{"compound": "Ag₂Cr₂S₆Sn", "space_group": "C2/m", "method": "r2SCAN", "remark": "without LO-TO splitting", "highest-frequency Γ mode without LO–TO splitting [cm-1]": 398}
{"compound": "ZnTiF6", "space_group": "C2/m", "method": "r2SCAN", "remark": "without LO-TO splitting", "highest-frequency Γ mode without LO–TO splitting [cm-1]": 667}
{"compound": "vacancy-ordered double perovskite Cs₂HfI₆", "method": "r2SCAN", "remark": "without LO-TO splitting", "highest-frequency Γ mode without LO–TO splitting [cm-1]": 149}
{"compound": "Te₃Y₂", "space_group": "C2/m", "method": "r²SCAN+rVV10", "remark": "without LO-TO splitting", "highest-frequency Γ mode without LO–TO splitting [cm-1]": 195}